| compound | symmetry | case | functional | remark | result |
|---|---|---|---|---|---|
| AgAu2Cu9 | P-3m1 | - | optPBE-vdW | - | atomic volume 13.7 Å³/atom |
| Fe3Ni13 | P4/mmm | - | r2SCAN meta-GGA | - | max. atomic moment 3.18 μB; volume magnetization μ0M 1.25 T; modulus of the electron spin polarization P(EF) 63 %; magnetic energy difference ΔE = E_other − EFM (lowest-energy other order) 17 meV per magnetic atom |
| LaYAuGa | F-43m, #216 | - | r2SCAN meta-GGA | - | position of the reflectivity dip 620 nm; R at the reflectance dip 51 % |
| GdNpSe4 | Imm2, #44 | - | r2SCAN+rVV10 | - | Fermi-level density of states 0.55 per eV per atom |
| CdPdF6 | R-3 | Pd on Cd's site | DD-RSH-CAM | - | trap level Et − Ev (+2/+1) 1.81 eV; trap depth Ec − Et (+2/+1) 5.47 eV; trap level Et − Ev (+1/0) 3.14 eV; trap depth Ec − Et (+1/0) 4.13 eV |
| double perovskite La2CoFeO6 | R-3, #148 | - | r2SCAN+U and HSE06 | - | frequency ω of the strongest infrared-active mode 404 cm-1; IR intensity of the most intense mode 2238 km/mol; total IR intensity 10237 km/mol; largest ωLO among the polar modes 689 cm-1 |
| KTlSe | P21/m, #11 | - | r2SCAN+rVV10 | - | ΔE_hull 0.0 meV/atom; cohesive energy Ec 2.87 eV per atom; calculated density 5.31 g/cm^3; formation energy per atom including spin-orbit coupling -0.853 eV per atom |
| BaMnGaF7 | C2/c | - | PBEsol+DMFT at 600 K, paramagnetic | - | maximum root-mean-square z component of the instantaneous local moment in DMFT 4.94 μB; largest PM-state long-lived site magnetic moment along one axis calculated with DMFT 4.93 μB; paramagnetic bandgap Eg calculated with DMFT 6.42 eV |
| MgZn6Se7 | R3m, #160 | neutral Se vacancy defect (site 6 of 7), 42 atoms per supercell, pure elements as reference | DFT (PBEsol) | - | formation energy E_f 3.50 eV |
| PrSF | P4/nmm, #129 | - | r2SCAN meta-GGA | - | largest ωLO among the polar modes 405 cm-1 |
| C8H6S2 | P21/c, #14 | +0.75% strain applied along the [001] axis | rVV10 | - | computed minimum direct band gap 2.508 eV |
| Sr3Sn2O7 | I4/mmm, #139 | - | r2SCAN meta-GGA | - | pressure derivative of the band gap 76.6 meV/GPa; computed band-gap deformation potential dE_g/d ln V -10.7 eV; computed aV (lowest direct gap) -11.0 eV; inverse volume compressibility 140 GPa |
| Ni2Pd3 | C2/c, #15 | - | r2SCAN meta-GGA | - | modulus of elasticity in shear 57 GPa |
| La2Ti3O9 | P-1, #2 | - | r2SCAN meta-GGA | - | Fröhlich polaron constant α of conduction electrons 5.50; αh 6.36; average longitudinal optical (LO) phonon energy 62 meV |
| rhodium(III) bromide (RhBr3) | C2/m, #12 | - | r2SCAN+rVV10 | - | elastic tensor component C11 71.7 GPa; elastic tensor component C12 23.0 GPa; elastic tensor component C13 9.5 GPa; elastic tensor component C22 72.1 GPa; elastic tensor component C23 9.9 GPa; elastic tensor component C33 29.2 GPa |
| cubic Ge(111)/cubic RuSi(100) interface | - | - | r2SCAN+rVV10 | - | work of interfacial separation 2.40 J m⁻²; minimum distance across the interface d_min 2.40 angstrom; interfacial dipole 0.159 eV |
| D019 Mn3Ga | - | single aluminum impurity atom | r2SCAN meta-GGA | it replaces Ga; with a chemical potential of -0.61 eV for the replaced atom | solution energy E_sol (elemental solute reference) -0.65 eV |
| rutile germanium dioxide | - | complex formed by O-site F and O-site N | PBE0 | - | trap level Et − Ev (+1/0) 2.08 eV |
| ZrAgGa | P-62m | - | r2SCAN meta-GGA | - | unscreened Drude plasma energy 2.03 eV; smallest principal Drude plasma energy ħω_p 1.69 eV; lowest plasmon excitation energy 14.13 eV; solar-weighted absorptance of an optically thick sample 45 %; luminous transmittance T_lum for a 10 nm thin film 20 %; hyperbolic bandwidth 0.00 eV |
| Pd8Zn2P | P4/mmm, #123 | neutral Zn vacancy defect, 44 atoms/cell | GAM | - | electronic DOS in a window of about ±0.4 eV centered on the Fermi energy 0.683 states/eV per atom |
| Co2Pt | I4/mmm, #139 | - | r2SCAN meta-GGA | - | absorptive part of the interband relative permittivity at 0.5 eV 72; absorptive part of the interband relative permittivity at 0.75 eV 51; absorptive part of the interband relative permittivity at 1 eV 45; absorptive part of the interband relative permittivity at 1.25 eV 41; absorptive part of the interband relative permittivity at 1.5 eV 33; absorptive part of the interband relative permittivity at 2 eV 24 |
| diphosphorus trisulfide (P2S3) | Pnma, #62 | - | r2SCAN+D3(BJ) | - | hole effective mass (harmonic mean over directions) 0.653 m0; median optical excitation energy 3.601 eV |
| La2InSbO7 | Imma, #74 | 300 K | r2SCAN meta-GGA | - | lattice component of thermal conductivity (κl) 4.7 W/(m K); phonon thermal conductivity of the isotopically pure crystal 4.7 W/(m K); lattice contribution to the thermal conductivity with 100 nm grains 3.1 W/(m K); lattice thermal diffusivity 2.0 mm²/s; CV 2.35 MJ/(m³ K); heat-capacity-weighted anharmonic linewidth-to-frequency ratio in percent 2.5 |
| ScAuZn11 | C2/m, #12 | - | r2SCAN meta-GGA | - | partial DOS of Sc 3d states at EF per eV and Sc atom 0.98; partial DOS of Au 5d states at EF per eV and Au atom 0.064; partial DOS of Zn 3d states at EF per eV and Zn atom 0.006 |